Q: What does r²SCAN give for Cu2NiIn (P4mm)?
A: The formation energy is 0.02 eV/atom.

Q: What does DFT-LDA give for chalcopyrite CuBSe2?
A: The volume is 16.1 Å³/atom.

Q: What does r²SCAN give for Be12BC5 (#164)?
A: The density is 2.39 g/cm³, the energy above competing phases is 34 meV/atom, the cohesive energy is 5.21 eV/atom and the states at Fermi level is 0.06 per eV per atom.

Q: What does r²SCAN+D3(BJ) give for C2H12Ga2N2 (#14) (+0.75% shear, axes [001] and [010])?
A: The electron effective mass is 1.02 m_e.

Q: What does r²SCAN give for La3Pt2AgIn3 (#189)?
A: The reflectance (450 nm) is 45 %, the reflectance (550 nm) is 53 %, the reflectance (633 nm) is 57 % and the reflectance (650 nm) is 60 %.

Task: estimate the r²SCAN result for Ba8Pd2Ag (#12).
Answer: nearest neighbours (Ba–Pd) 3.10 Å and nearest neighbours (Ba–Ag) 3.23 Å

Q: What does r²SCAN+rVV10 give for ZrTe3 (P21/m)?
A: The interband ε2 (0.5 eV) is 13, the interband ε2 (0.75 eV) is 17, the interband ε2 (1 eV) is 14, the interband ε2 (1.25 eV) is 17, the interband ε2 (1.5 eV) is 13 and the interband ε2 (2 eV) is 8.0.

Task: estimate the r²SCAN result for BaEuIr2Ge6 (#38).
Answer: density of states within about 0.2 eV of the Fermi level 0.537 states/eV per atom, spin polarisation near the Fermi level 35.00 %, shear modulus (Hill average) 48.33 GPa, Young's modulus (Hill average) 124.0 GPa, largest spin moment on one atom 6.801 μB and Poisson's ratio (Hill average) 0.283

Task: estimate the r²SCAN result for Zr2Al3 (1 0 0) (#43) (ZrAl termination above Al).
Answer: outer atoms move out from slab middle (Al) -0.02 Å and outer atoms move out from slab middle (Zr) -0.15 Å

Q: What does r²SCAN+rVV10 give for SrLaAuTe3 (P21/m)?
A: The energy above hull is 71 meV/atom, the cohesive energy is 4.35 eV/atom, the density is 6.72 g/cm³ and the formation energy with spin-orbit coupling is -1.420 eV/atom.

Task: estimate the r²SCAN+rVV10 result for Sr3InO (#12).
Answer: magnetisation 0.038 T and spin polarisation at Fermi level 8 %

Task: estimate the r²SCAN result for LiSrAlF6 (P-31c) (at 300 K).
Answer: median free path (heat carriers) 16 nm, median speed (heat carriers) 3.5 km/s and median lifetime (heat carriers) 4.5 ps

Task: estimate the r²SCAN result for Pd8Al2Te (C2/m).
Answer: states at the Fermi level 0.42 per eV per atom

Q: What does r²SCAN give for V8Zn (I4/mmm) (+0.5% uniaxial strain along [100])?
A: The volume is 13.4 Å³/atom.

Task: estimate the HISS result for W2Mo2NbCrC6 (#8) ((001) biaxial strain, ε = -3.6%).
Answer: volume 9.5 Å³/atom

Task: estimate the r²SCAN + spin-orbit coupling result for Pb2Se5 (P1) (remark: The undoped crystal's own electrons and holes change the coefficient by 10 μV/K or more up to 10¹⁸ per cm³ at 300 K, up to 10¹⁹ at 600 K and up to 10²⁰ at 900 K, and the second set's often at heavier doping and lower temperature too. Those values, of which some even have their sign reversed, hang on the gap, and on giving electrons and holes the same relaxation time. r2SCAN usually makes a gap too narrow. HSE06 gives these bands a gap of 0.59 eV).
Answer: undoped conductivity over relaxation time (best conducting, 300 K) 0.055 ×10¹⁸ per Ω m s, undoped conductivity over relaxation time (best conducting, 600 K) 1.8 ×10¹⁸ per Ω m s, undoped conductivity over relaxation time (best conducting, 900 K) 7.9 ×10¹⁸ per Ω m s, undoped conductivity over relaxation time (second, 300 K) 0.016 ×10¹⁸ per Ω m s, undoped conductivity over relaxation time (second, 600 K) 0.39 ×10¹⁸ per Ω m s and undoped conductivity over relaxation time (second, 900 K) 1.7 ×10¹⁸ per Ω m s

Task: estimate the r²SCAN result for DyPt2Ge2 (#129).
Answer: shear modulus 18.5 GPa, Young's modulus 53.2 GPa, Poisson ratio 0.44, density 12.6 g/cm³, hydrostatic bulk modulus 143 GPa and universal anisotropy index 5.4

Task: estimate the PBEsol+DMFT result for the (001) surface of NbV2Ga2 (C2/m) (9.7 Å film).
Answer: largest lasting moment of a d shell in the paramagnet 2.470 μB and largest instantaneous moment of a d shell 2.931 μB

Task: estimate the r²SCAN result for Fe3Ir4Ga (Im-3m) (remark: not an altermagnet).
Answer: spin polarisation of a current along its best direction 0.00 %, largest altermagnetic splitting 0.00 eV and mean altermagnetic splitting 0.000 eV

Q: What does r²SCAN give for CuGe (#194)?
A: The colour CIELAB (L*) is 93, the colour CIELAB (a*) is -1, the colour CIELAB (b*) is 0.00 and the colour CIELAB (C*) is 1.

Task: estimate the r²SCAN result for delafossite CuInO2 (R-3m).
Answer: band edge's slope at 300 K (conduction edge at a fixed lattice) -0.27 meV/K, band edge's zero point shift (conduction edge at a fixed lattice) -82 meV and band edge's shift at 300 K (conduction edge at a fixed lattice) -135 meV

Q: What does r²SCAN give for TaV2Mo3 (#123)?
A: The permittivity at 633 nm (ε1) is 0.40 and the permittivity at 633 nm (ε2) is 25.

Q: What does r²SCAN with HSE06 band edges give for Zr on the La site in Sr2LaGaO5 (#69)?
A: The unpaired electrons (charge +1) is 0.00, the unpaired electrons (charge 0) is 1 and the unpaired electrons (charge -1) is 0.00.

Task: estimate the rev-vdW-DF2 result for In on the Ga site in Mn2Ir2Co2GaSi (#115) (1 of 4 replaced).
Answer: density of states within about 0.4 eV of the Fermi level 0.436 states/eV per atom, spin polarisation near the Fermi level 69.37 %, net spin moment of the cell 36.02 μB and largest spin moment on one atom 3.290 μB

Task: estimate the GGA-PBEsol result for Li2ZnSnSe2Te2 (#5) (in the unit cell of Li2CdSnSe2Te2).
Answer: lowest optical phonon at the zone centre (negative if imaginary) 55.04 cm⁻¹

Q: What does SCAN give for InSb2S4Cl (#12)?
A: The formation energy is -0.55 eV/atom.

Task: estimate the PET-OMat-S (machine-learned potential) result for Pb3SnSe2S2 (#12).
Answer: transverse speed of sound in a polycrystal 1.833 km/s and elastic Debye temperature 200.5 K

Q: What does r²SCAN + spin-orbit coupling give for holes in orthorhombic Ca2Sn (remark: The undoped crystal's own electrons and holes change the coefficient by 10 μV/K or more up to 10¹⁹ per cm³ at 600 K and up to 10²⁰ at 900 K, and the second set's often at heavier doping and lower temperature too. Those values, of which some even have their sign reversed, hang on the gap, and on giving electrons and holes the same relaxation time. r2SCAN usually makes a gap too narrow. HSE06 gives these bands a gap of 0.37 eV)?
A: The Seebeck coefficient at 600 K (doping 1e+18 per cm³) is 25 μV/K, the Seebeck coefficient at 600 K (doping 1e+19 per cm³) is 272 μV/K, the Seebeck coefficient at 600 K (doping 1e+20 per cm³) is 137 μV/K and the Seebeck coefficient at 600 K (doping 1e+21 per cm³) is 33 μV/K.

Task: estimate the r²SCAN+rVV10 result for YNi6Ge6 (10-11) (#191) (7.7 Å slab).
Answer: calculated band gap 0.00 eV

Task: estimate the r²SCAN result for delafossite AgRhO2 (R-3m).
Answer: specific heat at 300 K 0.320 J/(g K)

Task: estimate the r²SCAN+rVV10 with HSE06 band edges result for Se on Br's site in InBr3 (R-3).
Answer: transition level above valence band (+3/+1) 0.61 eV, transition level below conduction band (+3/+1) 3.20 eV, transition level above valence band (+1/0) 1.21 eV, transition level below conduction band (+1/0) 2.59 eV, transition level above valence band (0/-1) 2.06 eV and transition level below conduction band (0/-1) 1.75 eV

Q: What does r²SCAN+rVV10 give for C14H8Cl2N2O2 (#14)?
A: The energy above hull is 362 meV/atom, the cohesive energy is 5.25 eV/atom and the density is 1.65 g/cm³.